Calculated properties

According to r²SCAN+rVV10, cubic CrRb3Te4 (space group No. 217) (-1.5% (001) biaxial strain) has a magnetic moment per atom of 0.12 μ_B/atom.